Simulation summary

r2SCAN+rVV10 with independent particles and HSE06's gap, where absorption reaches 1 per μm gives RbBr$_2$Cl [Pmc2$_1$, #26] (remark: by direct transitions alone, 0.22 eV above the indirect gap) a photon energy at which the absorption coefficient reaches 1 μm⁻¹ of 3.36 eV.
r2SCAN predicts that AlBN$_2$ [P3m1, #156] (uniaxially strained by -2.25% along [1$\bar{1}$00]) (remark: doubtful) has a conduction-band effective mass of 0.49 m_0.
PBE predicts that La2O2Te [I4/mmm] has a crystal density of 6.42 g/cc, an energy relative to competing phases of -184 meV/atom and a cohesive energy of 6.43 eV per atom.
PBE predicts that NiLiSi$_2$ [Cmcm, #63] has an average volume per atom of 13.1 Å^3/atom.
r2SCAN gives Cs2PdBi2 [Cmcm] a crystal density of 6.28 g/cc, an energy relative to competing phases of -50 meV/atom and a cohesive energy of 2.52 eV per atom.
PET-OMat-S (machine-learned potential) gives TiZrHfN$_3$ [I4mm, #107] a minimum optical phonon frequency ω$_{min}$ at the Γ point (imaginary modes negative) of 136.9 1/cm.
r2SCAN predicts that Pt4CuAl3 [Im-3m] has an average volume per atom of 14.1 Å^3/atom.
r2SCAN predicts that TiH (titanium monohydride) [P$\bar{3}$m1, #164] has a crystal density of 4.18 g/cc, an energy relative to competing phases of 57 meV/atom, a cohesive energy of 3.87 eV per atom and a density of states at the Fermi energy of 0.76 per eV per atom.
PBE predicts that Li3PSe4 [Pmn21] has a computed band-gap energy of 1.82 eV.
PBE gives TiNbN2 [P4/mmm] (-0.5% uniaxial strain along [110]) an average strain perpendicular to the loading direction of 0.076 %.
r2SCAN predicts that CaBe2(BO3)2 [C2/c] has an average volume per atom of 9.5 Å^3/atom.
GLLB-SC gives rutile tin(IV) oxide [P4$_2$/mnm, #136] (under 6 GPa pressure) a conduction-band effective mass of 0.26 m_0. Measurements on SnO2 (P42/mnm) at ambient pressure find an electron mass of 0.3 m_e (density-of-states).